Calculated properties

ScInSn (I41/amd), (116) surface by r2SCAN (remark: on (116), with the saddle 0.47 eV below the gas) -> r2SCAN CO$_{2}$(g) dissociative chemisorption barrier 0.00 eV
PmNdNa$_{2}$Te$_{4}$ (P2/m, no. 10) by r2SCAN+rVV10 -> energy separation between the two highest valence bands 0.00 eV
PbFe4As10O22 (P-1) by r2SCAN+U+rVV10 -> Néel transition temperature 15 K, mean-field ordering temperature 80 K, asymptotic Curie temperature -78 K, magnon band width 10 meV, fastest spin-wave speed 1.8 km/s
FeBiEu$_{2}$O$_{7}$ (Imma, no. 74) by r2SCAN+U -> electric field gradient V$_{zz}$ at Bi 28.4 ×10²¹ V/m², quadrupole asymmetry parameter for bismuth 0.39, magnitude of C$_{Q}$(Bi) 290 MHz, highest pure quadrupole resonance frequency of bismuth 47.7 MHz, electric field gradient V$_{zz}$ at Fe 4.08 ×10²¹ V/m², quadrupole asymmetry parameter for iron 0.72
Sc2TiB6 (P6/mmm) by r2SCAN -> mean Sc Bader volume 9.0 Å³, mean Ti Bader volume 9.1 Å³, mean B Bader volume 9.7 Å³
CrZrO4 (P2/c) by r2SCAN+U -> calculated bandgap 0.73 eV
Re$_{3}$P$_{4}$ (C2/m, no. 12) by r2SCAN -> phonon cutoff frequency 458 cm⁻¹, average phonon frequency 260 cm⁻¹, θ$_{D}$ (from mean phonon frequency) 498 K, largest gap in the phonon spectrum 24 cm⁻¹, vibrational energy at 0 K 48.3 meV atom⁻¹, constant-volume specific heat capacity at 298 K 0.221 J g⁻¹ K⁻¹
Ni$_{2}$SrGe (P6$_{3}$/mmc, no. 194), (10$\bar{1}$1) face, top layer Ge, then Ni and, on the other side, top layer Ni, then Ni and Sr by r2SCAN -> average surface energy 1.36 J/m2, mean direction-averaged surface stress (tensile positive) 0.5 N/m
CuSrF$_{6}$ (R$\bar{3}$m, no. 166) by HSE06 -> calculated bandgap 0.71 eV
SnAuPr (P6$_{3}$mc, no. 186) by HSE06 -> thermoelectric power of the undoped crystal parallel to the a axis at room temperature -15 μV/K, thermoelectric power of the undoped crystal parallel to the a axis at 600 K -11 μV/K, thermoelectric power of the undoped crystal parallel to the a axis at 900 K -6 μV/K, c-axis Seebeck coefficient α$_{c}$ (undoped, T = 300 K) -62 μV/K, c-axis Seebeck coefficient α$_{c}$ (undoped, T = 600 K) -71 μV/K, c-axis Seebeck coefficient α$_{c}$ (undoped, T = 900 K) -68 μV/K
Ga$_{2}$Pd$_{8}$Ge (Immm, no. 71), neutral O at an interstitial site, 33-atom simulation cell, with respect to the elemental phases by SevenNet-l3i5 (machine-learned potential) -> defect formation enthalpy ΔH$_{f}$ -0.38 eV
SnLi$_{2}$O$_{3}$ (Cmmm, no. 65) by r2SCAN -> static ε$_{r}$ 10.7
orthorhombic Sb$_{2}$Se$_{3}$, H on the Se site, Wyckoff site 4c, atomic coordinates 0.37, 0.25, 0.55 by r2SCAN+rVV10 with HSE06 band edges (remark: further charges may be stable) -> zero-phonon line (ZPL) for hole capture at q = -1 0.85 eV, lattice reorganization energy λ (h⁺ capture, initial q = -1) 0.50 eV, mean phonon energy ħω for hole capture at q = -1 12 meV, lower bound to the Huang-Rhys S factor for hole capture at a centre in charge state -1 42.8, classical energy barrier for hole capture by multiphonon emission at charge -1 0.06 eV
Ba2Ac3O2N3 (I4/mmm), (001) surface by r2SCAN+rVV10 -> surface energy 0.40 J/m2
RhNa$_{6}$F$_{12}$ (P$\bar{1}$, no. 2) by r2SCAN -> calculated bandgap 0.18 eV
delafossite RhAgO$_{2}$ by r2SCAN -> per-atom electron population of the occupied Ag(4d) states 9.7, silver 4d band centre (filled states only, valence band top at zero) -3.86 eV, per-atom electron population of the occupied Rh(4d) states 7.3, rhodium 4d band centre (filled states only, valence band top at zero) -2.32 eV, per-atom electron population of the occupied O(2p) states 4.9, oxygen 2p band centre (filled states only, valence band top at zero) -4.93 eV